First-principles data

r²SCAN predicts that Np2MoO7 (Cmcm) has a unit cell volume of 620.4 Å³, a number of formula units Z of 4 and a volume per atom of 15.51 Å³. r²SCAN gives TiCoAuIn (P4/nmm) a unit cell volume of 128.5 Å³, a number of atoms in the cell of 8 and a volume per atom of 16.06 Å³. LDA gives infinite-layer CaCuO2 a unit cell volume of 44.18 Å³ and a number of atoms in the cell of 4. HSE predicts that tetragonal NaAgO (I4/mmm) has a unit cell volume of 418.8 Å³ and a number of atoms in the cell of 24. r2SCAN+rVV10 predicts that monoclinic C3H9Br2N (P2_1/c) has a unit cell volume (Z = 4) of 659.4 Å³ and a volume per atom of 10.99 Å³. SevenNet-0+D3(BJ) (machine-learned potential) gives tetragonal SrZrO3 a unit cell volume of 282.4 Å³ and a number of formula units Z of 4. PET-OMAD-S (machine-learned potential) gives rock-salt BaS a unit cell volume of 255.5 Å³ and a number of atoms in the cell of 8. HSE gives Ru3Zn (I4/mmm) a unit cell volume (Z = 2) of 106.6 Å³. MACE-MPA-0 (machine-learned potential) gives NaCdP (F-43m) a unit cell volume of 263.2 Å³, a number of atoms in the cell of 12 and a volume per atom of 21.94 Å³. r²SCAN gives monoclinic Ti2ZrMoC4 (C2/m) a unit cell volume (Z = 2) of 173.5 Å³. r²SCAN predicts that tetragonal Zr2Nb2Pd (I4/mmm) has a unit cell volume of 190.6 Å³ and a number of formula units Z of 2. GGA-PBE predicts that tetragonal LaIrSi3 (I4mm) has a unit cell volume of 183.7 Å³ and a number of formula units Z of 2. SevenNet-l3i5+D3(BJ) (machine-learned potential) gives monoclinic C2H5N3O3 (Cc) a unit cell volume (52 atoms) of 448.1 Å³. LDA gives rhombohedral InSbTe3 (R3m) a unit cell volume (hexagonal axes, Z = 3) of 455.9 Å³ and a volume per atom of 30.39 Å³. r²SCAN gives tetragonal Hf5TaOs4 (P4/mmm) a unit cell volume of 176.3 Å³ and a number of formula units Z of 1. rVV10 predicts that cubic CrCu3 (Pm-3m) (remark: not the ground state) has a unit cell volume of 52.11 Å³, a number of formula units Z of 1 and a volume per atom of 13.03 Å³. HSE gives rhombohedral Ba3Re2O9 (R-3m) a unit cell volume (hexagonal axes, Z = 3) of 590.9 Å³. BEEF-vdW gives YPd6Bi (P4/mmm) a unit cell volume of 144.6 Å³ and a number of formula units Z of 1. r²SCAN predicts that orthorhombic Mn6SiBC2 (Pmma) has a unit cell volume of 205.4 Å³ and a number of formula units Z of 2. r²SCAN gives rhombohedral Nb3N2 (R-3c) a unit cell volume (hexagonal axes) of 372.9 Å³ and a number of atoms in the cell of 30. MACE-MPA-0 (machine-learned potential) gives rhombohedral NaB2NbO6 (R-3) a unit cell volume (hexagonal axes, 30 atoms) of 349.9 Å³. LDA gives hexagonal PtCuAl2 (P-6m2) a unit cell volume (Z = 1) of 55.53 Å³. GGA-PBEsol gives tetragonal Pd2GeSi (P4/mmm) a unit cell volume of 59.01 Å³ and a number of formula units Z of 1. r2SCAN+rVV10 predicts that tetragonal Hf2GaSbPo2 (P-4m2) has a unit cell volume of 142.9 Å³ and a number of atoms in the cell of 6. r²SCAN predicts that monoclinic CoPdS2 (C2) has a unit cell volume of 723.2 Å³, a number of atoms in the cell of 40 and a volume per atom of 18.08 Å³. r2SCANh predicts that Cs3Ta2NbO9 (Cmmm) has a unit cell volume of 414.1 Å³ and a number of formula units Z of 2. GGA-PBE predicts that LiMgVO4 (Cmcm) has a unit cell volume (Z = 4) of 310.0 Å³. MACE-MPA-0 (machine-learned potential) gives rhombohedral SbGaAs2 (R3m) a unit cell volume (hexagonal axes, Z = 3) of 344.8 Å³. GGA-PBEsol predicts that triclinic WRu2 (P-1) has a unit cell volume (Z = 2) of 85.96 Å³. SevenNet-0 (machine-learned potential) predicts that orthorhombic Ta3V2Mo3 (Immm) has a unit cell volume (Z = 2) of 259.8 Å³. LDA predicts that tetragonal K2ScH5 (P4/mmm) has a unit cell volume of 140.1 Å³ and a number of atoms in the cell of 8. MACE-MPA-0 (machine-learned potential) gives WV3O8 (Cmmm) a unit cell volume of 265.7 Å³ and a number of atoms in the cell of 24.